Computed values

| Formula | Space group | experiment | Method | Result |
|---|---|---|---|---|
| Sc4CoRu2Sn | R-3m | - | r2SCAN meta-GGA | formation energy relative to the convex hull 46 meV atom⁻¹; cohesive energy (E_coh) 5.13 eV atom⁻¹; DOS at EF 0.30 per eV per atom; bare Sommerfeld coefficient 5.68 mJ/(mol K²); density 6.61 g/cm³; DFT+SOC formation energy -0.541 eV atom⁻¹ |
| phosphorus (P) | Imma, no. 74 | P (white (cubic), I-43m): density 1.82 g/cm³; P (white, I-43m): cohesive energy 75.18 kcal/mol (atomisation enthalpy at 298 K) | r2SCAN meta-GGA | formation energy relative to the convex hull 116 meV atom⁻¹; cohesive energy (E_coh) 3.29 eV atom⁻¹; DOS at EF 0.07 per eV per atom; bare Sommerfeld coefficient 0.17 mJ/(mol K²); density 3.21 g/cm³ |
| CaRhAs | P213 | - | r2SCAN meta-GGA | formation energy relative to the convex hull 53 meV atom⁻¹; cohesive energy (E_coh) 4.42 eV atom⁻¹; DOS at EF 0.23 per eV per atom; bare Sommerfeld coefficient 1.59 mJ/(mol K²); density 5.62 g/cm³ |
| Sc4RhIn3 | P4/mmm, no. 123 | - | r2SCAN meta-GGA | formation energy relative to the convex hull 17 meV atom⁻¹; cohesive energy (E_coh) 4.27 eV atom⁻¹; DOS at EF 0.55 per eV per atom; bare Sommerfeld coefficient 10.48 mJ/(mol K²); density 6.22 g/cm³ |
| Pd2CuIn | Pmmn | - | r2SCAN meta-GGA | formation energy relative to the convex hull 16 meV atom⁻¹; cohesive energy (E_coh) 4.05 eV atom⁻¹; DOS at EF 0.29 per eV per atom; bare Sommerfeld coefficient 2.72 mJ/(mol K²); density 10.65 g/cm³ |
| BaCaAuSi3 | Fmmm, no. 69 | - | r2SCAN meta-GGA | formation energy relative to the convex hull 33 meV atom⁻¹; cohesive energy (E_coh) 4.23 eV atom⁻¹; DOS at EF 0.14 per eV per atom; bare Sommerfeld coefficient 2.04 mJ/(mol K²); density 5.29 g/cm³; DFT+SOC formation energy -0.653 eV atom⁻¹ |
| LiSr3Os2O9 | P-3m1, no. 164 | - | r2SCAN meta-GGA | formation energy relative to the convex hull 0.0 meV atom⁻¹; cohesive energy (E_coh) 5.46 eV atom⁻¹; DOS at EF 0.25 per eV per atom; bare Sommerfeld coefficient 8.7 mJ/(mol K²); density 7.22 g/cm³; DFT+SOC formation energy -2.209 eV atom⁻¹ |
| BaAg2Ga3 | Cmcm | - | r2SCAN meta-GGA | formation energy relative to the convex hull 64 meV atom⁻¹; cohesive energy (E_coh) 3.01 eV atom⁻¹; DOS at EF 0.26 per eV per atom; bare Sommerfeld coefficient 3.60 mJ/(mol K²); density 7.11 g/cm³ |
| YPa2O6 | Immm, no. 71 | - | r2SCAN meta-GGA | formation energy relative to the convex hull 0.0 meV atom⁻¹; cohesive energy (E_coh) 7.74 eV atom⁻¹; DOS at EF 0.34 per eV per atom; bare Sommerfeld coefficient 7.20 mJ/(mol K²); density 9.07 g/cm³; DFT+SOC formation energy -3.990 eV atom⁻¹ |
| BaNiP | P2_1/c, no. 14 | - | r2SCAN meta-GGA | formation energy relative to the convex hull 0.0 meV atom⁻¹; cohesive energy (E_coh) 4.37 eV atom⁻¹; DOS at EF 0.03 per eV per atom; bare Sommerfeld coefficient 0.21 mJ/(mol K²); density 5.59 g/cm³ |
| CaRh3ZnGa | P-6m2, no. 187 | - | r2SCAN meta-GGA | formation energy relative to the convex hull 77 meV atom⁻¹; cohesive energy (E_coh) 4.33 eV atom⁻¹; DOS at EF 0.47 per eV per atom; bare Sommerfeld coefficient 6.66 mJ/(mol K²); density 7.91 g/cm³ |
| SrRhBi2 | Immm, no. 71 | - | r²SCAN+rVV10 | formation energy relative to the convex hull 36 meV atom⁻¹; cohesive energy (E_coh) 3.79 eV atom⁻¹; DOS at EF 0.48 per eV per atom; bare Sommerfeld coefficient 4.56 mJ/(mol K²); density 9.33 g/cm³; DFT+SOC formation energy -0.546 eV atom⁻¹ |
| Ca4Cu3In | Pmm2, no. 25 | - | r2SCAN meta-GGA | formation energy relative to the convex hull 77 meV atom⁻¹; cohesive energy (E_coh) 2.98 eV atom⁻¹; DOS at EF 0.61 per eV per atom; bare Sommerfeld coefficient 11.52 mJ/(mol K²); density 3.79 g/cm³ |
| La3Ir2 | P-3m1, no. 164 | - | r2SCAN meta-GGA | formation energy relative to the convex hull 33 meV atom⁻¹; cohesive energy (E_coh) 5.92 eV atom⁻¹; DOS at EF 0.68 per eV per atom; bare Sommerfeld coefficient 8.00 mJ/(mol K²); density 9.56 g/cm³; DFT+SOC formation energy -0.677 eV atom⁻¹ |
| Sc6CuIn2 | P-62m, no. 189 | - | r2SCAN meta-GGA | formation energy relative to the convex hull 20 meV atom⁻¹; cohesive energy (E_coh) 4.02 eV atom⁻¹; DOS at EF 0.59 per eV per atom; bare Sommerfeld coefficient 12.60 mJ/(mol K²); density 4.62 g/cm³ |
| Sc6Te3SeS2 | C2/m | - | r2SCAN meta-GGA | formation energy relative to the convex hull 51 meV atom⁻¹; cohesive energy (E_coh) 4.94 eV atom⁻¹; DOS at EF 0.39 per eV per atom; bare Sommerfeld coefficient 11.0 mJ/(mol K²); density 5.05 g/cm³; DFT+SOC formation energy -1.654 eV atom⁻¹ |